Within r2SCAN meta-GGA, Zr3Hf2ScN6(001) surface (#12) (terminated by a half-occupied layer of ScHf2, with 3 N beneath) is found to have a surface energy of 2.89 J/m2.

The (210) surface of Ir2Si (Pnma) was studied in r2SCAN meta-GGA, where its surface energy equals 2.15 J/m2.

Within r2SCAN+U, NiMg3O4(021) surface (#65) is found to have a surface energy of 1.10 J/m2.

Within r2SCAN+rVV10, the (010) surface of SbSe2 (C2/m) is found to have a surface energy of 0.35 J/m2.

Al2Co(311) surface (#227) (spin-restricted) was studied in r2SCAN meta-GGA, where its surface energy equals 1.99 J/m2.

Within r2SCAN meta-GGA, BiLa2SbO4Se2(113) surface (#38) is found to have a surface energy of 0.74 J/m2.

Within r2SCAN meta-GGA, SrBON(011) surface (#14) (SrN-terminated, with SrO beneath) is found to have a surface energy of 1.04 J/m2.

Cu3Au-type Pt3Cr(110) surface was studied in r2SCAN meta-GGA, where its surface energy equals 2.19 J/m2.

Ni16Nb6Ge3As4(01-12) surface (#166) (spin-restricted) was studied in r2SCAN meta-GGA, where its surface energy equals 1.84 J/m2.

HfSc4N5(010) surface (#71) was studied in r2SCAN meta-GGA, where its surface energy equals 1.46 J/m2.

ordered Sc2ZnIn0.5Ga0.5(11-20) surface (#166) (Sc4Zn2InGa-terminated, with Sc4Zn2InGa beneath) was studied in r2SCAN meta-GGA, where its surface energy equals 1.32 J/m2.

PdFeYSi2(100) surface (#119) (d_slab = 11.8 Å) was studied in DFT (PBEsol), where its surface energy equals 2.08 J/m2.